DFT results

PET-OMAD-S (machine-learned potential) predicts that Li2SnSTe2 (space group P3m1) has a unit-cell volume (6 atoms) of 135.8 Å³.

PET-MAD-S 1.6 (machine-learned potential) predicts that AuCuIn2O4 (space group P-6m2) has a cell volume V (Z = 1) of 113.6 Å³.

r2SCAN+U gives orthorhombic CaMoO3 a conventional cell volume (20 atoms) of 239.8 Å³.

GFN1-xTB (tight binding) gives As2Ga2InP (space group P3m1) a unit-cell volume (6 atoms) of 144.2 Å³ and a volume per atom of 24.04 Å³.